(001)-oriented MoB surface (P21/m); r2SCAN; E_surf 3.0 J/m^2
(130)-oriented Zr3GaN surface (Cmcm); r2SCAN; E_surf 1.8 J/m^2
(100)-oriented RuIrO4 surface (I41md), terminated by O over RuIrO2; r2SCAN; E_surf 1.6 J/m^2
(11-20)-oriented ZrCuSn surface (P-6m2), 6.6 Å film; HSE06 (remark: doubtful: it includes the strain energy of another functional's geometry); E_surf 1.6 J/m^2
TbSb (Fm-3m), (110) surface, ending in TbSb over TbSb; r²SCAN+rVV10; E_surf 1.3 J/m^2
D019 WCo3 (P63/mmc), (10-10) surface; r2SCAN; E_surf 2.7 J/m^2
(103)-oriented Ba2Ag2CoO2Se2 surface (I4/mmm), terminated by half a layer of OSe2 over BaAg; r2SCAN; E_surf 0.7 J/m^2
(100)-oriented Mn2CoGe surface (I-4m2); r2SCAN; E_surf 1.8 J/m^2
(132)-oriented Mn6Co5Ge surface (Imm2); r2SCAN; E_surf 2.2 J/m^2
(10-17)-oriented BaSn(BO3)2 surface (R-3); r2SCAN; E_surf 0.8 J/m^2
(112)-oriented DyCoIn5 surface (P4/mmm), terminated by 2 In over DyCoIn; r2SCAN; E_surf 0.9 J/m^2
(110)-oriented RuPdGa2 surface (P4/mmm), 10.8 Å film; PET-MAD-S 1.6 (machine-learned potential); E_surf 1.5 J/m^2
(001)-oriented Zr4ZnSi surface (P4/mcc); r2SCAN; E_surf 1.9 J/m^2
Cs2PtTe2 (C2/m), (100) surface; r²SCAN+rVV10; E_surf 0.5 J/m^2
Sc4Rh2Ga (R-3m), (0001) surface, 14.5 Å film; PBEsol; E_surf 1.1 J/m^2
LaMgCuP2 (P3m1), (11-20) surface, ending in LaMgCuP2 over LaMgCuP2; r2SCAN; E_surf 1.0 J/m^2
(100)-oriented trirutile-type Bi2MgO6 surface, terminated by 3 O over Bi2Mg; r2SCAN; E_surf 1.1 J/m^2
(001)-oriented Sc2FeRu2Al surface (Cmcm); r2SCAN; E_surf 2.0 J/m^2
RhPdP (Pnma), (302) surface; r2SCAN; E_surf 1.5 J/m^2
Ca2CuTaO6 (P21/c), (11-2) surface; r2SCAN; E_surf 1.3 J/m^2
(111)-oriented Zr3MnRuAlO surface (F-43m); r2SCAN; E_surf 1.8 J/m^2
(01-12)-oriented AuGa31As8P24 surface (R3m); r2SCAN; E_surf 0.8 J/m^2
(100)-oriented W2CoPt surface (I4/mmm), 3.8 Å film; BLYP (remark: doubtful: it includes the strain energy of another functional's geometry); E_surf 1.9 J/m^2
(111)-oriented ScGe surface (Cmcm); r2SCAN; E_surf 1.1 J/m^2
(100)-oriented ScHf3N4 surface (Pm-3m); r2SCAN; E_surf 1.6 J/m^2
(0001)-oriented In3Ta2S4 surface (R-3m); vdW-DF3-opt2; E_surf 0.3 J/m^2
CdSb2S4 (C2/m), (101) surface; r2SCAN; E_surf 0.2 J/m^2
GeSe (Imm2), (010) surface, 15.8 Å film; HSE06; E_surf 0.2 J/m^2